Computed values

Mg3Zn2O5 (C2/m) by SevenNet-0 (machine-learned potential) -> cell volume 197.1 Å³, number of formula units Z 2
Ba2ZrS4 (I4/mmm) by r²SCAN+rVV10 -> conventional cell volume (14 atoms) 387.7 Å³
KAlTa4Te4 (C222) by r²SCAN+rVV10 -> cell volume (80 atoms) 2905 Å³
Mg2Sc2InGaC4 (I-42m) by PBE -> conventional cell volume (20 atoms) 313.5 Å³, volume per atom 15.67 Å³
Cd3ZnHgSe4Te (Cm) by MACE-MPA-0 (machine-learned potential) -> volume of the conventional unit cell (20 atoms) 603.8 Å³
YNiSi2 (Cmcm) by r²SCAN+rVV10 -> conventional cell volume 256.5 Å³, number of formula units Z 4, volume per atom 16.03 Å³
2H-AlCuO2 by rigid-ion Morse (force field) -> unit cell volume (Z = 2) 78.72 Å³
RbFeU2S4 (Cmcm) by r2SCAN -> volume of the unit cell (32 atoms) 770.6 Å³, volume per atom 24.08 Å³